Computed values

Formula; Space group; Method; Remark; Zone-centre transverse optical phonon frequency [1/cm]; lab value
brucite Mg(OH)2; P-3m1; r2SCAN+D4; the highest polar mode's; 3837; -
zinc-blende GaN; F-43m; vdW-DF2; -; 485; zone-centre TO phonon 552 cm⁻¹ (cubic, 298 K, Raman scattering)
orthorhombic CrK2O4; Pnma; BLYP; "it relaxed far from the starting structure; the highest polar mode's"; 907; -